r²SCAN gives As on Si's site in amorphous Hf2Si2O5N2 (mean over sites) (remark: the same calculation in HSE06 failed its lab check in oxides; a learned potential made the glass) a (+/0) donor level above the valence band of 2.18 eV, a (0/-) acceptor level above the valence band of 0.52 eV and a (+/-) transition level above the valence band of 1.35 eV. r2SCAN+rVV10 predicts that triclinic C12H8BrCuN2 in No. 2 has a magnitude of the Br quadrupole coupling constant of 96.2 MHz and a highest nuclear quadrupole resonance frequency of bromine of 54.6 MHz. r²SCAN gives tetragonal Ag2PtIn in No. 123 a L* of 79, a color coordinate a* of 2, a CIELAB yellow-blue coordinate b* of 6 and a CIELAB chroma of 6. HSE gives interstitial H in RhGeTe in Pbca a (+/0) donor level above the valence band of 0.66 eV and a (+/0) donor level below the conduction band of 0.00 eV.